First-principles data

triclinic As3 Hg1 Mg1 P1 Sn2 in P1, #1 by r²SCAN => volume of the conventional unit cell 218.3 Å³, number of formula units Z 1, volume per atom 27.29 Å³
orthorhombic Nb1 Ru1 Ti1 W1 in Pmmm, #47 by GGA-PBEsol => conventional cell volume (4 atoms) 61.57 Å³, volume per atom 15.39 Å³
triclinic C7H5Cl2NO2 in P-1, #2 by HSE06+D3(BJ) => volume of the conventional unit cell (34 atoms) 395.6 Å³
monoclinic Mg1 Se2 V1 in C2/m, #12 by r²SCAN => unit-cell volume 157.1 Å³, number of atoms in the cell 8
triclinic Co1 Cs1 O8 S2 in P-1, #2 by r²SCAN+U => cell volume 181.3 Å³, number of atoms in the cell 12
trigonal Mo1 Nb1 S2 Se2 in P3m1, #156 by GFN1-xTB (tight binding) => unit-cell volume (6 atoms) 105.9 Å³
BiRe2O6 in C2/c by r²SCAN => volume of the conventional unit cell 438.5 Å³, number of atoms in the cell 36
tetragonal Co1 Ir4 in I4/m, #87 by r²SCAN => cell volume V (Z = 2) 136.5 Å³, volume per atom 13.65 Å³
tetragonal O7 Pb3 Ti2 in I4/mmm, #139 by vdW-DF-cx => unit cell volume (Z = 2) 316.6 Å³
monoclinic Au1 Bi2 Cu1 Te6 in Cm, #8 by r²SCAN => volume of the conventional unit cell (20 atoms) 670.2 Å³
orthorhombic Be1 C1 N2 in Cmc2_1, #36 by r²SCAN+rVV10 => cell volume 119.8 Å³, number of formula units Z 4
tetragonal Al1 N2 Sc1 in P4/mmm, #123 by PET-OMat-S (machine-learned potential) => unit cell volume 40.84 Å³, number of formula units Z 1
Sc2Ti2O7 in C2/m by GGA-PBEsol => conventional cell volume 284.9 Å³, number of formula units Z 2, volume per atom 12.95 Å³
tetragonal Ca1 Eu1 Li4 Pb2 in P4/mmm, #123 by r²SCAN+rVV10 => unit cell volume (Z = 1) 173.4 Å³
orthorhombic Co2 Ta3 V1 in Fmm2, #42 by GGA-PBEsol => volume of the unit cell 345.7 Å³, number of formula units Z 4
cubic Ga1 Hf1 Rh1 Ru1 in F-43m, #216 by SCAN => conventional cell volume 237.6 Å³, number of formula units Z 4, volume per atom 14.85 Å³